First-principles data

With DFT-PBEsol, we obtain for Na3LiNb4O12 [R-3] (element: Na) a binding energy Eb of the least strongly bound sodium atom of 4.83 eV, a Na extraction potential at the weakest-binding occupied site of 4.83 V, a partial atomic volume of the most easily extracted sodium atom of -14.1 Å3, a M_tot(cell with one Na atom removed) − M_tot(pristine cell) of 1 μB and an onset potential for sodium extraction of 4.83 V.